Calculated properties

Q: What does r2SCAN+rVV10 give for cesium tetrabromocadmate (Cs2CdBr4) (space group Pnma)?
A: The heat capacity at 50 K and constant volume is 121.8 J/(mol K), the heat capacity at 100 K and constant volume is 153.3 J/(mol K), the heat capacity at 200 K and constant volume is 168.0 J/(mol K), the heat capacity at 298 K and constant volume is 171.5 J/(mol K), the heat capacity at 600 K and constant volume is 173.6 J/(mol K) and the heat capacity at 1000 K and constant volume is 174.3 J/(mol K).

Q: What does PBEsol+DMFT give for BaRh3Al2 (space group P6/mmm) (on the lattice of BaRh3Sn2)?
A: The Sommerfeld coefficient γ is 8.478 mJ/(mol K²).

Task: estimate the r2SCAN result for SrSi2B2O8 (space group Pnma).
Answer: vibrational entropy at 50 K 9 J/(mol K), vibrational entropy at 100 K 36 J/(mol K), vibrational entropy at 200 K 104 J/(mol K), vibrational entropy at 298 K 166 J/(mol K), vibrational entropy at 600 K 328 J/(mol K) and vibrational entropy at 1000 K 474 J/(mol K)

Task: estimate the r2SCAN+rVV10 result for SrMo2O5(SeO3)2 (space group P-1).
Answer: vibrational entropy at 50 K 29 J/(mol K), vibrational entropy at 100 K 96 J/(mol K), vibrational entropy at 200 K 227 J/(mol K), vibrational entropy at 298 K 336 J/(mol K), vibrational entropy at 600 K 570 J/(mol K) and vibrational entropy at 1000 K 760 J/(mol K)

Q: What does r2SCAN give for Rh5SnSi (space group P4/mmm)?
A: The hull distance is 86 meV per atom, the cohesive energy per atom is 5.42 eV per atom, the density of states at the Fermi energy is 0.72 per eV per atom, the unrenormalized Sommerfeld coefficient γ0 is 11.83 mJ/(mol K²), the mass per unit volume is 10.55 g/cm³ and the formation energy E_f calculated with spin–orbit coupling (SOC) is -0.396 eV per atom.

Task: estimate the PBEsol+DMFT result for Nb2V3Ni (space group R-3m).
Answer: Sommerfeld coefficient γ 20.904 mJ/(mol K²)

Q: What does r2SCAN give for double perovskite LiLa2OsO6?
A: The heat capacity at 50 K and constant volume is 37 J/(mol K), the heat capacity at 100 K and constant volume is 89 J/(mol K), the heat capacity at 200 K and constant volume is 163 J/(mol K), the heat capacity at 298 K and constant volume is 199 J/(mol K), the heat capacity at 600 K and constant volume is 234 J/(mol K) and the heat capacity at 1000 K and constant volume is 244 J/(mol K).

Task: estimate the r2SCAN result for Ti8CN7 (space group Fm-3m).
Answer: hull distance 1 meV per atom, cohesive energy per atom 6.75 eV per atom, density of states at the Fermi energy 0.38 per eV per atom, unrenormalized Sommerfeld coefficient γ0 14.4 mJ/(mol K²) and mass per unit volume 5.36 g/cm³

Q: What does r2SCAN give for Sc4CuAu3 (space group R-3m)?
A: The hull distance is 6 meV per atom, the cohesive energy per atom is 4.50 eV per atom, the density of states at the Fermi energy is 0.59 per eV per atom, the unrenormalized Sommerfeld coefficient γ0 is 11.04 mJ/(mol K²), the mass per unit volume is 9.18 g/cm³ and the formation energy E_f calculated with spin–orbit coupling (SOC) is -0.742 eV per atom.

Q: What does r2SCAN give for Y2ZnIn3 (space group P6_3/mmc)?
A: The hull distance is 50 meV per atom, the cohesive energy per atom is 3.36 eV per atom, the density of states at the Fermi energy is 0.43 per eV per atom, the unrenormalized Sommerfeld coefficient γ0 is 6.06 mJ/(mol K²) and the mass per unit volume is 6.77 g/cm³.

Q: What does PBEsol+DMFT give for AuNiIn (space group F-43m)?
A: The Sommerfeld coefficient γ is 8.529 mJ/(mol K²).

Q: What does PBEsol+DMFT give for Co3PdNi4 (space group C2/m) (+1% equibiaxial strain in (100))?
A: The Sommerfeld coefficient γ is 194.80 mJ/(mol K²).

Task: estimate the r2SCAN result for Sc10Sn3Te3 (space group P-62m).
Answer: hull distance 36 meV per atom, cohesive energy per atom 4.41 eV per atom, density of states at the Fermi energy 0.52 per eV per atom, unrenormalized Sommerfeld coefficient γ0 19.7 mJ/(mol K²), mass per unit volume 5.35 g/cm³ and formation energy E_f calculated with spin–orbit coupling (SOC) -0.854 eV per atom

Task: estimate the r2SCAN result for MnRu4Al5 (space group P4/mmm).
Answer: hull distance 52 meV per atom, cohesive energy per atom 5.30 eV per atom, density of states at the Fermi energy 0.61 per eV per atom, unrenormalized Sommerfeld coefficient γ0 14.4 mJ/(mol K²) and mass per unit volume 7.32 g/cm³

Q: What does r2SCAN give for V5Mo2Ir (space group I4/mmm)?
A: The hull distance is 16 meV per atom, the cohesive energy per atom is 5.55 eV per atom, the density of states at the Fermi energy is 0.47 per eV per atom, the unrenormalized Sommerfeld coefficient γ0 is 8.88 mJ/(mol K²), the mass per unit volume is 9.62 g/cm³ and the formation energy E_f calculated with spin–orbit coupling (SOC) is -0.334 eV per atom.

Task: estimate the r2SCAN result for V2AsN (space group P6_3/mmc).
Answer: hull distance 145 meV per atom, cohesive energy per atom 5.11 eV per atom, density of states at the Fermi energy 0.87 per eV per atom, unrenormalized Sommerfeld coefficient γ0 8.16 mJ/(mol K²) and mass per unit volume 6.63 g/cm³

Task: estimate the PBEsol+DMFT result for TaRhCoCu (space group F-43m).
Answer: Sommerfeld coefficient γ 3.536 mJ/(mol K²)

Q: What does r2SCAN give for MgZrIrPt (space group F-43m)?
A: The hull distance is 55 meV per atom, the cohesive energy per atom is 5.95 eV per atom, the density of states at the Fermi energy is 0.47 per eV per atom, the unrenormalized Sommerfeld coefficient γ0 is 4.40 mJ/(mol K²), the mass per unit volume is 12.42 g/cm³ and the formation energy E_f calculated with spin–orbit coupling (SOC) is -0.871 eV per atom.

Q: What does r2SCAN+rVV10 give for Sr3Sb (space group Pnma)?
A: The hull distance is 75 meV per atom, the cohesive energy per atom is 2.90 eV per atom, the density of states at the Fermi energy is 0.33 per eV per atom, the unrenormalized Sommerfeld coefficient γ0 is 3.08 mJ/(mol K²), the mass per unit volume is 3.73 g/cm³ and the formation energy E_f calculated with spin–orbit coupling (SOC) is -0.741 eV per atom.

Task: estimate the r2SCAN+U result for MgMnO(PO4) (space group Cc).
Answer: vibrational entropy at 50 K 5.6 J/(mol K), vibrational entropy at 100 K 26.4 J/(mol K), vibrational entropy at 200 K 78.4 J/(mol K), vibrational entropy at 298 K 125.6 J/(mol K), vibrational entropy at 600 K 235.2 J/(mol K) and vibrational entropy at 1000 K 328.8 J/(mol K)

Q: What does PBEsol+DMFT give for manganese tetraboride (MnB4) (space group Immm) (+0.5% equibiaxial strain in (001))?
A: The Sommerfeld coefficient γ is 10.585 mJ/(mol K²).

Q: What does r2SCAN give for Sr2YCu2AlO7 (space group Ima2)?
A: The heat capacity at 50 K and constant volume is 46 J/(mol K), the heat capacity at 100 K and constant volume is 122 J/(mol K), the heat capacity at 200 K and constant volume is 214 J/(mol K), the heat capacity at 298 K and constant volume is 260 J/(mol K), the heat capacity at 600 K and constant volume is 304 J/(mol K) and the heat capacity at 1000 K and constant volume is 317 J/(mol K).

Q: What does r2SCAN give for Mn2Au3Al3 (space group P6_3/mcm)?
A: The hull distance is 64 meV per atom, the cohesive energy per atom is 3.80 eV per atom, the density of states at the Fermi energy is 0.27 per eV per atom, the unrenormalized Sommerfeld coefficient γ0 is 5.20 mJ/(mol K²), the mass per unit volume is 9.42 g/cm³ and the formation energy E_f calculated with spin–orbit coupling (SOC) is -0.388 eV per atom.

Q: What does r2SCAN give for Y2MgZn4Ga3 (space group P-4m2)?
A: The hull distance is 37 meV per atom, the cohesive energy per atom is 2.90 eV per atom, the density of states at the Fermi energy is 0.29 per eV per atom, the unrenormalized Sommerfeld coefficient γ0 is 6.8 mJ/(mol K²) and the mass per unit volume is 6.04 g/cm³.